triclinic TlSbTe2 (P-1)
functional: r²SCAN+rVV10
cell volume V: 540.3 Å³
number of atoms in the cell: 16

CaSb2O4 (C2/m)
functional: r²SCAN+rVV10
cell volume V (Z = 4): 458.3 Å³
volume per atom: 16.37 Å³

tetragonal ZrTiAu (I4mm)
functional: EAM (force field)
remark: doubtful: it relaxed to a cell whose proportions differ from the given one's by over 8%
cell volume V (6 atoms): 120.4 Å³

tetragonal RuRh3Al4 (P4/mmm)
functional: HSE12
cell volume V (8 atoms): 104.1 Å³

TiSiN2O (Cm)
functional: MACE-MPA-0 (machine-learned potential)
cell volume V (Z = 4): 264.0 Å³

fluorite-type Al2Cu
functional: EAM (force field)
cell volume V (Z = 4): 182.1 Å³
volume per atom: 15.17 Å³

zinc-blende SnC
functional: DFT (r2SCAN)
cell volume V: 128.7 Å³
number of atoms in the cell: 8

Cd3MgZn2S4Se2 (P3m1)
functional: DFT-LDA
cell volume V: 278.3 Å³
number of formula units Z: 1

tetragonal HfSnO4 (P-421m)
functional: DFT (r2SCAN)
cell volume V (Z = 2): 148.3 Å³

triclinic Cs2H2SSe (P1)
functional: DFT (PBEsol)
cell volume V (6 atoms): 185.8 Å³

α-BeO
functional: DFT (r2SCAN)
cell volume V: 27.51 Å³
number of atoms in the cell: 4

orthorhombic Tl2MgTe2 (Ibam)
functional: r²SCAN+rVV10
cell volume V (20 atoms): 687.8 Å³

orthorhombic Rb2MgTi5O12 (Imm2)
functional: r²SCAN+rVV10
cell volume V (Z = 2): 549.6 Å³

tetragonal ZrSiS (P4/nmm)
functional: PET-OMAD-S (machine-learned potential)
cell volume V: 99.38 Å³
number of formula units Z: 2

WMoBr4Cl2 (C2/m)
functional: r²SCAN+U+rVV10
cell volume V: 454.4 Å³
number of formula units Z: 2

Cu2Sb-type MnZnSb
functional: DFT (r2SCAN)
cell volume V: 110.4 Å³
number of atoms in the cell: 6

orthorhombic Ga4NP2As (Pmm2)
functional: SevenNet-l3i5 (machine-learned potential)
cell volume V: 149.6 Å³
number of formula units Z: 1

rhombohedral HfNb2Cr8Al (R3m)
functional: DFT (r2SCAN)
cell volume V (hexagonal axes, Z = 3): 492.5 Å³
volume per atom: 13.68 Å³

tetragonal La4Pd2O (I4/mmm)
functional: DFT (r2SCAN)
cell volume V: 366.7 Å³
number of formula units Z: 2

monoclinic KAgCrF6 (P2/m)
functional: r²SCAN+U
cell volume V: 139.5 Å³
number of formula units Z: 1

tetragonal Ba3HfZr2O9 (P4/mmm)
functional: DFT (PBEsol)
cell volume V (Z = 1): 217.8 Å³

Mn2CoIn (F-43m)
functional: hybrid DFT (HSE06)
remark: not the ground state
cell volume V (16 atoms): 271.8 Å³

tetragonal RhIn2 (I4/mcm)
functional: DFT (PBEsol)
cell volume V (Z = 4): 234.0 Å³

monoclinic YFeIn (C2/m)
functional: hybrid DFT (HSE06)
remark: doubtful: it relaxed to a cell whose proportions differ from the given one's by over 8%
cell volume V (Z = 4): 274.4 Å³

monoclinic PtSnS4 (C2/m)
functional: r²SCAN+D3(BJ)
cell volume V: 250.1 Å³
number of atoms in the cell: 12
volume per atom: 20.84 Å³

B1 AlN
functional: DFT (PBEsol)
cell volume V (8 atoms): 66.17 Å³

orthorhombic NbZr3O8 (Pmm2)
functional: SevenNet-l3i5 (machine-learned potential)
cell volume V (Z = 1): 139.3 Å³
volume per atom: 11.61 Å³

orthorhombic Hf2Si3Se (Cmcm)
functional: DFT (r2SCAN)
cell volume V: 411.8 Å³
number of atoms in the cell: 24

In (R-3m)
functional: SevenNet-l3i5 (machine-learned potential)
remark: doubtful: it relaxed to a cell whose proportions differ from the given one's by over 8%
cell volume V (hexagonal axes, 9 atoms): 249.5 Å³

Li2Mn2OS2 (Cmce)
functional: DFT (r2SCAN)
cell volume V: 420.3 Å³
number of atoms in the cell: 28
volume per atom: 15.01 Å³

Sn3Si (R3m)
functional: PET-MAD-S 1.6 (machine-learned potential)
cell volume V (hexagonal axes): 376.2 Å³
number of atoms in the cell: 12

rhombohedral KInO2 (R-3m)
functional: MACE-MPA-0 (machine-learned potential)
cell volume V (hexagonal axes): 181.3 Å³
number of formula units Z: 3